First-principles data

Q: What does r²SCAN with HSE06 band edges give for H(i) in H7LiMg2Ru [P6_3/mmc]?
A: The trap level Et − Ev (+1/-1) is 3.05 eV and the trap depth Ec − Et (+1/-1) is 1.50 eV.

Q: What does r²SCAN with HSE06 band edges give for F(O) in K2Zn(H2P2O7)2·2H2O [P-1] (2i Wyckoff site with reduced coordinates (0.05, 0.21, 0.77))?
A: The trap level Et − Ev (+1/-1) is 4.23 eV and the trap depth Ec − Et (+1/-1) is 2.91 eV.

Q: What does r²SCAN with HSE06 band edges give for V(Zn) in CdSe5Zn4 [I-4m2] (on the 4e position, fractional coordinates 0, 0, 0.39) (remark: further charges may be stable)?
A: The trap level Et − Ev (-1/-2) is 0.93 eV and the trap depth Ec − Et (-1/-2) is 1.18 eV.

Q: What does DD-RSH-CAM give for B incorporated on the Dy sublattice in cubic dysprosium(III) oxide (on the 8a site, fractional coordinates 0, 0, 0) (remark: 4f levels left out)?
A: The trap level Et − Ev (+4/+3) is 1.61 eV, the trap depth Ec − Et (+4/+3) is 5.30 eV, the trap level Et − Ev (+1/0) is 2.35 eV, the trap depth Ec − Et (+1/0) is 4.56 eV, the trap level Et − Ev (0/-1) is 6.13 eV and the trap depth Ec − Et (0/-1) is 0.78 eV.

Task: estimate the hybrid DFT (HSE06) result for interstitial La in Ba4La3F17 [P1].
Answer: trap level Et − Ev (+3/+2) 6.18 eV and trap depth Ec − Et (+3/+2) 2.09 eV

Task: estimate the hybrid DFT (HSE06) result for Fe(Al) in Al2Ca3O6 [I4/mmm].
Answer: trap level Et − Ev (+1/0) 0.26 eV, trap depth Ec − Et (+1/0) 3.94 eV, trap level Et − Ev (0/-1) 2.71 eV, trap depth Ec − Et (0/-1) 1.50 eV, trap level Et − Ev (-1/-2) 3.77 eV and trap depth Ec − Et (-1/-2) 0.44 eV

Task: estimate the hybrid DFT (HSE06) result for Sn(Bi) in BiGaPt2Zr2 [I-42d].
Answer: trap level Et − Ev (0/-1) 0.04 eV and trap depth Ec − Et (0/-1) 1.21 eV

Q: What does r²SCAN with HSE06 band edges give for V(O) in BeMgO2 [Pna2_1] (at (0.11, 0.15, 0.43), Wyckoff 4a) (remark: further charges may be stable)?
A: The trap level Et − Ev (+2/+1) is 3.25 eV, the trap depth Ec − Et (+2/+1) is 3.30 eV, the trap level Et − Ev (+1/0) is 4.13 eV and the trap depth Ec − Et (+1/0) is 2.42 eV.

Task: estimate the DFT (r2SCAN) result for the Al(Si)-F(O) associate in low quartz (O2Si).
Answer: trap level Et − Ev (+1/0) -0.19 eV and trap level Et − Ev (0/-2) 5.85 eV

Q: What does r²SCAN with HSE06 band edges give for Li(Zn) in spinel In2O4Zn [Fd-3m] (remark: further charges may be stable)?
A: The trap level Et − Ev (0/-1) is 0.68 eV and the trap depth Ec − Et (0/-1) is 2.27 eV.

Task: estimate the r²SCAN with HSE06 band edges result for Be(B) in gamma-B3BiO6 (on the 4e position, fractional coordinates 0.32, 0.66, 0.79) (remark: further charges may be stable).
Answer: trap level Et − Ev (0/-1) 1.09 eV and trap depth Ec − Et (0/-1) 3.84 eV

Q: What does r²SCAN with HSE06 band edges give for V(O) in Co3O6Y [C2/m] (8j, frac. coords. 0.23 0.33 0.69)?
A: The trap level Et − Ev (+1/0) is 1.63 eV, the trap depth Ec − Et (+1/0) is 2.54 eV, the trap level Et − Ev (0/-1) is 3.02 eV, the trap depth Ec − Et (0/-1) is 1.15 eV, the trap level Et − Ev (-1/-2) is 3.59 eV and the trap depth Ec − Et (-1/-2) is 0.58 eV.

Task: estimate the PBE0 result for the Ge(Zr)-La(Zr) associate in m-O2Zr.
Answer: trap level Et − Ev (0/-1) 1.51 eV and trap level Et − Ev (-1/-3) 4.46 eV

Task: estimate the r²SCAN with HSE06 band edges result for O vacancy in Ba6SrZr(BO3)6 [R-3] (site 18f at 0.01 0.26 0.2).
Answer: trap level Et − Ev (+2/0) 3.71 eV, trap depth Ec − Et (+2/0) 2.17 eV, trap level Et − Ev (0/-1) 5.33 eV and trap depth Ec − Et (0/-1) 0.55 eV

Task: estimate the DFT (r2SCAN) result for the B(Si)-Zn(Si) associate in c-Si.
Answer: trap level Et − Ev (0/-1) 0.11 eV and trap level Et − Ev (-1/-2) 0.56 eV

Q: What does r²SCAN+rVV10 with HSE06 band edges give for N(Se) in Ge4Se9 [Pca2_1] (at (0.18, 0.54, 0.81), Wyckoff 4a) (remark: further charges may be stable)?
A: The trap level Et − Ev (+1/-1) is 0.62 eV and the trap depth Ec − Et (+1/-1) is 1.66 eV.